Simulation summary

Compound  Space group  Method  Remark  Result
BaZrSb2O8  P-3m1  PBEsol  -  unit cell volume (12 atoms) 213.8 Å³
Zr3Au  P4/mmm  OFR2  -  unit cell volume (4 atoms) 84.30 Å³
CsZnMnF6  Imma  r2SCAN+U  -  cell volume V (36 atoms) 565.6 Å³
MgIn2SnO6  P-3m1  LDA  doubtful: it relaxed to a cell whose proportions differ from the given one's by over 8%  volume of the unit cell (Z = 1) 125.7 Å³
TiZrIn  I4mm  r2SCAN+SOC  -  unit-cell volume 123.9 Å³; number of atoms in the cell 6
PrZn3MnN4  P1  r2SCAN  -  cell volume (Z = 3) 335.1 Å³
ZrIrBi  F-43m  r2SCAN  -  unit cell volume 267.5 Å³; number of formula units Z 4
LaZn2Ga2  Fmmm  PET-OMat-S (machine-learned potential)  -  cell volume V (Z = 4) 401.7 Å³
Hf2MoIn  P4/mmm  PBEsol  -  unit-cell volume (4 atoms) 77.73 Å³
Mo4Ag  Fmmm  PBE  -  unit cell volume (20 atoms) 323.2 Å³; volume per atom 16.16 Å³
Ge3In2S6  R3m  rVV10  -  unit-cell volume (hexagonal axes, Z = 3) 749.5 Å³
LuFe2O4  R-3m  LDA  -  conventional cell volume (hexagonal axes) 237.5 Å³; number of formula units Z 3
MoW2Se3Te3  P3m1  r2SCAN+rVV10  -  unit cell volume (9 atoms) 210.2 Å³
KAg2BiCl6  R-3  r2SCAN  -  cell volume (hexagonal axes, 30 atoms) 927.6 Å³
ordered Cu2Si0.75Ge0.25  I4mm  PET-OMAD-S (machine-learned potential)  -  volume of the unit cell 305.7 Å³; number of atoms in the cell 24
V4O7  P-1  MS2  -  cell volume V 222.2 Å³; number of formula units Z 2; volume per atom 10.10 Å³
PbGeCSe  R3m  rev-vdW-DF2  -  volume of the unit cell (hexagonal axes, 12 atoms) 240.0 Å³
Cr4SeS5  C2  r2SCAN+rVV10  -  conventional cell volume 347.8 Å³; number of atoms in the cell 20
Ge2SnS2Se  Cm  PET-OMAD-S (machine-learned potential)  -  cell volume V 259.7 Å³; number of atoms in the cell 12
monoclinic ZnWO4  -  PBE  -  volume of the conventional unit cell (12 atoms) 137.2 Å³
As2Sb2Se3Te3  Cm  PBE+D3(BJ)  -  unit cell volume 532.2 Å³; number of formula units Z 2
Ba2UAg2S5  C2/m  r2SCAN  -  volume of the unit cell (Z = 2) 513.9 Å³; volume per atom 25.69 Å³
Ta4WGe3  I4/mcm  r2SCAN  -  unit-cell volume 519.0 Å³; number of atoms in the cell 32
Ag6Cu  R-3  r2SCAN+SOC  -  volume of the conventional unit cell (hexagonal axes, 21 atoms) 346.4 Å³
TiO2-II  Pbcn  Buckingham (force field)  -  cell volume 120.1 Å³; number of formula units Z 4
CaIr2GaSi  P4/nmm  r2SCAN+SOC  -  unit cell volume 172.1 Å³; number of atoms in the cell 10; volume per atom 17.21 Å³
SrMgAu2Zn2  P-3m1  HISS  -  unit cell volume (Z = 1) 129.2 Å³
antiperovskite Ti3InN  -  HSE06  -  unit cell volume 72.05 Å³; number of formula units Z 1
CoPdSe2  P4_2/mmc  PBEsol  -  unit cell volume 159.7 Å³; number of atoms in the cell 8; volume per atom 19.96 Å³
RbScMgBr6  P312  MACE-MPA-0 (machine-learned potential)  -  cell volume V (Z = 1) 336.8 Å³
Cu5S4  P63/mmc  r2SCAN  -  unit cell volume 300.4 Å³; number of formula units Z 2; volume per atom 16.69 Å³
In5GaP6  Pm  PET-OMat-S (machine-learned potential)  -  volume of the unit cell 305.5 Å³; number of formula units Z 1; volume per atom 25.46 Å³